Calculated properties

hexagonal Sc₂Re₃Al [P6₃/mmc, No. 194] / PBEsol, Reuss's bound at 300 K / Reuss bulk modulus at 300 K by PBEsol 187.9 GPa